Computed values

With r2SCAN+rVV10, we obtain for C5H6N4O5 [P21/c] an energy above hull of 531 meV/atom, a cohesive energy of 4.51 eV/atom and a density of 1.86 g/cm³.
Calculations on KGaPH [P3m1, trigonal] with r2SCAN yield an electron mass (in the ab plane) of 0.13 m_e and an electron mass (along c) of 0.61 m_e.
Calculations on the Zn(Ga) defect in monoclinic digallium triselenide with the study of a defect in HSE06 (with r2SCAN's lattice and size correction) yield a defect's donor level by HSE06, below the conduction-band bottom of 1.99 eV, a defect's acceptor level by HSE06, above the valence-band top of 0.37 eV and a defect's deepest level by HSE06, from the nearer band edge of 0.37 eV.
With vdW-DF-C09, we obtain for BaSrRh₂O₆ [P3m1, trigonal] ((0001)-plane biaxial strain: +1.2%) a density of states within about 0.2 eV of the Fermi level of 0.580 states/eV per atom.
Calculations on K3UNb2O9 [P-3m1] with HSE06 yield a calculated least direct gap of 2.90 eV.
With r2SCAN+rVV10 with HSE06 band edges, we obtain for the Gd₃BiO₃(100) (C2/m)/Ge(100) (Fd3̄m) heterojunction (remark: 4f levels left out) a valence offset (film less substrate) of 0.430 eV and a conduction offset (film less substrate) of 0.380 eV.
With r2SCAN, we obtain for a (101̄2)-oriented CuScS₂ surface [P3m1, trigonal] (top layer S, then Cu, from the bulk band edges) a surface electron affinity of 3.90 eV.
Calculations on LaTh3Bi4 [Cmmm] with r2SCAN+rVV10 yield a colour CIELAB (L*) of 66, a colour CIELAB (a*) of -2, a colour CIELAB (b*) of -7 and a colour CIELAB (C*) of 8.